r2SCAN meta-GGA gives BaSrAu4 (P6/mmm) an ε2 at 3 eV excluding the intraband (Drude) term of 5.9 and an ε2 at 5 eV excluding the intraband (Drude) term of 5.4.
r2SCAN meta-GGA predicts that Zn₉Ru₂La₃ (Immm) has an ε2 at 3 eV excluding the intraband (Drude) term of 11 and an ε2 at 5 eV excluding the intraband (Drude) term of 6.2.
r2SCAN meta-GGA gives MoSnO₄ (I4₁md) an ε2 at 0.5 eV excluding the intraband (Drude) term of 15, an ε2 at 0.75 eV excluding the intraband (Drude) term of 5.5, an ε2 at 1 eV excluding the intraband (Drude) term of 7.8, an ε2 at 1.25 eV excluding the intraband (Drude) term of 3.7, an ε2 at 1.5 eV excluding the intraband (Drude) term of 1.3 and an ε2 at 2 eV excluding the intraband (Drude) term of 0.14.
r2SCAN meta-GGA gives CuCaP₂ (Fmm2) an ε2 at 3 eV excluding the intraband (Drude) term of 7.6 and an ε2 at 5 eV excluding the intraband (Drude) term of 9.6.